First-principles data

Ti6BSb2 (P-62m) / DFT-PBEsol / cell volume 145.9 Å³ / number of atoms in the cell 9